Simulation summary

| Compound | Space group | Functional | ΔE vs. HCP [meV atom⁻¹] |
|---|---|---|---|
| cubic titanium | #225 | PET-OMAD-S (machine-learned potential) | 55.71 |